Sc6Ga2N (111) surface in Fm-3m, d_slab = 20.1 Å by r²SCAN -> density of states N(E) averaged over approximately EF ± 0.2 eV 0.945 states/eV per atom
AgAl5 in P1, on the lattice of MgAl5 by HSE (remark: doubtful) -> density of states N(E) averaged over approximately EF ± 0.2 eV 0.384 states/eV per atom
CuInSn in P4/nmm by HSE -> density of states N(E) averaged over approximately EF ± 0.2 eV 0.335 states/eV per atom
ordered PbGe0.5Si2.5 in P3m1 by r2SCAN-L -> density of states N(E) averaged over approximately EF ± 0.2 eV 0.151 states/eV per atom
CaLa2Zn in P4/mmm, +1.6% (100) biaxial strain by r2SCAN+SOC -> density of states N(E) averaged over approximately EF ± 0.2 eV 1.089 states/eV per atom, average electron speed at the Fermi level 2.568 10⁵ m/s, energy difference ΔE with respect to the unstrained lattice 2.192 meV/atom, mean in-plane normal stress in the tension-positive convention 0.638 GPa
Ga3AlBSb5 in R3m by HSE -> density of states N(E) averaged over approximately EF ± 0.2 eV 0.024 states/eV per atom
Nb8Fe in Fmmm by TASK -> density of states N(E) averaged over approximately EF ± 0.2 eV 0.926 states/eV per atom
HfNbPtS6 in P3m1, +2% uniaxial strain along [11-20] by SCAN+rVV10 -> density of states N(E) averaged over approximately EF ± 0.2 eV 0.267 states/eV per atom
Sc3CF3 in R-3, sheet, 1 layer by rVV10 -> density of states N(E) averaged over approximately EF ± 0.2 eV 0.441 states/eV per atom
PdAgS4 in P2/c, (010) surface, 11.6 Å film by GGA-PBEsol -> density of states N(E) averaged over approximately EF ± 0.2 eV 0.564 states/eV per atom
Nb4ZnAlC2 in P-6m2 by N12 -> density of states N(E) averaged over approximately EF ± 0.2 eV 0.433 states/eV per atom
BaNi3Ga2 (001) surface in P-1, d_slab = 13.9 Å by GGA-PBEsol -> density of states N(E) averaged over approximately EF ± 0.2 eV 0.710 states/eV per atom